We ran DFT-r2SCAN on GaAlP2 (space group P21/m) and found that its unit-cell volume is 165.3 Å³ and its number of formula units Z is 2. We ran DFT (LDA) on zinc-blende SiGe and found that its unit cell volume is 164.7 Å³ and its number of formula units Z is 4. When Ag2MgF4 (space group I4/mmm, #139) is calculated with rev-vdW-DF2, the cell volume (Z = 2) is 189.0 Å³. We ran r2SCANh on Na3GaGeO5 (space group Pna21) and found that its conventional cell volume is 536.4 Å³ and its number of atoms in the cell is 40.